Computed values

DFT-r2SCAN run on hexagonal Cu6 Hf2 Zr1 [P6/mmm] finished: volume-normalised absorption cross-section of a small spherical particle in water over 400–700 nm = 17 μm²/μm³, volume-normalised absorption cross-section of a small spherical particle in water over 700–1350 nm = 4.0 μm²/μm³
DFT-r2SCAN run on orthorhombic B4 Ce1 Re1 [Pbam] finished: volume-normalised absorption cross-section of a small spherical particle in water over 400–700 nm = 11 μm²/μm³, volume-normalised absorption cross-section of a small spherical particle in water over 700–1350 nm = 4.9 μm²/μm³
DFT-r2SCAN run on trigonal Ca1 Na1 Ni1 [P-3m1] finished: volume-normalised absorption cross-section of a small spherical particle in water over 400–700 nm = 43 μm²/μm³, volume-normalised absorption cross-section of a small spherical particle in water over 700–1350 nm = 9.6 μm²/μm³
DFT-r2SCAN run on Y3RhIr2Zn3 [P-62m] finished: volume-normalised absorption cross-section of a small spherical particle in water over 400–700 nm = 14 μm²/μm³, volume-normalised absorption cross-section of a small spherical particle in water over 700–1350 nm = 4.2 μm²/μm³
DFT-r2SCAN run on tetragonal Sn [I4_1/amd] finished: volume-normalised absorption cross-section of a small spherical particle in water over 400–700 nm = 4.8 μm²/μm³, volume-normalised absorption cross-section of a small spherical particle in water over 700–1350 nm = 1.2 μm²/μm³
DFT-r2SCAN run on hexagonal Fe2 Hf3 In3 [P-62m] finished: volume-normalised absorption cross-section of a small spherical particle in water over 400–700 nm = 13 μm²/μm³, volume-normalised absorption cross-section of a small spherical particle in water over 700–1350 nm = 4.9 μm²/μm³
DFT-r2SCAN run on orthorhombic Au2 Mg2 Zn1 [Immm] finished: volume-normalised absorption cross-section of a small spherical particle in water over 400–700 nm = 17 μm²/μm³, volume-normalised absorption cross-section of a small spherical particle in water over 700–1350 nm = 3.6 μm²/μm³
DFT-r2SCAN run on Pd7AuGa2 [I4/mmm] finished: volume-normalised absorption cross-section of a small spherical particle in water over 400–700 nm = 19 μm²/μm³, volume-normalised absorption cross-section of a small spherical particle in water over 700–1350 nm = 5.5 μm²/μm³
DFT-r2SCAN run on cubic C1 Co6 Mg2 [Fm-3m] finished: volume-normalised absorption cross-section of a small spherical particle in water over 400–700 nm = 17 μm²/μm³, volume-normalised absorption cross-section of a small spherical particle in water over 700–1350 nm = 5.4 μm²/μm³
DFT-r2SCAN run on monoclinic Cu1 Pt1 Zn3 [C2/c] finished: volume-normalised absorption cross-section of a small spherical particle in water over 400–700 nm = 22 μm²/μm³, volume-normalised absorption cross-section of a small spherical particle in water over 700–1350 nm = 3.0 μm²/μm³
DFT-r2SCAN run on Cu2Au8Zn [C2/m] finished: volume-normalised absorption cross-section of a small spherical particle in water over 400–700 nm = 31 μm²/μm³, volume-normalised absorption cross-section of a small spherical particle in water over 700–1350 nm = 1.3 μm²/μm³
DFT-r2SCAN run on orthorhombic In4 Ir1 Pt1 Y2 [Amm2] finished: volume-normalised absorption cross-section of a small spherical particle in water over 400–700 nm = 16 μm²/μm³, volume-normalised absorption cross-section of a small spherical particle in water over 700–1350 nm = 5.7 μm²/μm³
DFT-r2SCAN run on tetragonal Au1 La2 Sn8 [P4/mmm] finished: volume-normalised absorption cross-section of a small spherical particle in water over 400–700 nm = 13 μm²/μm³, volume-normalised absorption cross-section of a small spherical particle in water over 700–1350 nm = 2.6 μm²/μm³
DFT-r2SCAN run on monoclinic Ag1 Au1 O4 Pd2 [P2/m] finished: volume-normalised absorption cross-section of a small spherical particle in water over 400–700 nm = 16 μm²/μm³, volume-normalised absorption cross-section of a small spherical particle in water over 700–1350 nm = 3.6 μm²/μm³
DFT-r2SCAN run on Ti2PtN [R-3m] finished: volume-normalised absorption cross-section of a small spherical particle in water over 400–700 nm = 15 μm²/μm³, volume-normalised absorption cross-section of a small spherical particle in water over 700–1350 nm = 4.5 μm²/μm³
DFT-r2SCAN run on Ni2AuGe4 [R-3m] finished: volume-normalised absorption cross-section of a small spherical particle in water over 400–700 nm = 11 μm²/μm³, volume-normalised absorption cross-section of a small spherical particle in water over 700–1350 nm = 4.1 μm²/μm³